First-principles data

| crystal | symmetry | system | functional | theoretical band gap [eV] |
|---|---|---|---|---|
| Sc3InO6 | R-3 | - | DFT-HSE06 | 5.65 |
| In2Al3As5 | R3m | - | GW (G0W0@r2SCAN) | 1.67 |
| Zr₂TiS₆ | C2/m, no. 12 | two-dimensional crystal, 2L | HISS | 1.86 |
| HfTi2GeO8 | Imm2 | - | DD-r2SCANH | 3.64 |
| C₇H₄O₂SZn | C2/c, no. 15 | - | DFT-HSE06 | 3.71 |
| Al₂Se₅ | C2/m, no. 12 | uniaxially strained by -2% along [010] | DD-r2SCANH | 2.40 |
| LaTiPt2Ga | I-4m2 | - | HISS | 0.00 |
| KNaSrBr₄ | Imma, no. 74 | - | DFT-HSE06 | 5.24 |